## amorphous magnesium oxide/SiGe3 insulator-semiconductor interface
r2SCAN with hybrid band edges results
remark: a learned potential made the glass; this method failed its lab check
conduction band lineup (MgO measured from SiGe3): 1.862 eV
valence band lineup (SiGe3 measured from MgO): 2.981 eV

## Te_P substitutional defect at the interface between TiN(001) and InP(001), 1.43×10¹⁴/cm²
DFT-r2SCAN results
remark: the Fermi level reaches a band edge; a lone dopant may differ; an idealized interface; this method failed its lab check on Si and Ge
Φ_Bn: 0.30 eV
Schottky barrier height to p-type material, φ_Bp: 0.73 eV

## single-layer antimonene supported on hafnium ditelluride
r2SCAN+rVV10 with HSE06 band edges results
remark: this method failed a lab check: a barrier's change between two contacts, against spectra
E_c − E_F at the interface: 1.40 eV
E_F − E_v at the interface: 0.0681 eV

## Pnma cobalt monoboride (001)/R-3c alumina(01-12) stack
r2SCAN+rVV10 with HSE06 band edges results
remark: this method failed a lab check: a barrier's change between two metals on one substrate
E_c − E_F at the interface: 3.90 eV
E_F − E_v at the interface: 4.30 eV

## Cmcm TaB(001) on R-3m SnSb2Te4(0001)
r2SCAN+rVV10 with HSE06 band edges results
remark: this method failed a lab check: a barrier's change between two metals on one substrate
E_c − E_F at the interface: -0.173 eV
E_F − E_v at the interface: 0.391 eV

## ScNi2 on Si(110)
r2SCAN with HSE06 band edges results
remark: this method failed its lab check
E_c − E_F at the interface: 0.41 eV
E_F − E_v at the interface: 0.71 eV

## zirconium(0001) on a rock salt-type magnesium oxide (001) substrate
r2SCAN+rVV10 with HSE06 band edges results
E_c − E_F at the interface: 2.10 eV

## beryllium telluride (110) contacted by thallium
r2SCAN with HSE06 band edges results
remark: this method failed a lab check: a barrier's change between two contacts on one III–V crystal; this method failed a lab check: a barrier's change between two nitrides or other such compounds on Si or Ge
E_c − E_F at the interface: 2.32 eV
E_F − E_v at the interface: 0.0926 eV

## B in place of Si at the interface of PtSi(001) on Si(001), 0.84×10¹⁴ per cm²
DFT-HSE06 results
remark: another sort of site lies lower; an idealized interface; the same calculation in r2SCAN failed its lab check
Φ_Bn: 1.04 eV
Schottky barrier height to p-type material, φ_Bp: 0.11 eV

## Rh(111) on Ga2O3(100) (β-gallia structure)
r2SCAN+rVV10 with HSE06 band edges results
E_c − E_F at the interface: 0.802 eV

## AlGaN2(000-1) contacted by LaIr5
r2SCAN with HSE06 band edges results
remark: this method failed its lab check
E_c − E_F at the interface: 2.17 eV
E_F − E_v at the interface: 2.01 eV

## cadmium selenide (000-1) contacted by nickel disilicide
r2SCAN with HSE06 band edges results
remark: this method failed a lab check: a barrier's change between two contacts on one III–V crystal; this method failed a lab check: a barrier's change between two nitrides or other such compounds on Si or Ge
E_c − E_F at the interface: 0.60 eV
E_F − E_v at the interface: 0.81 eV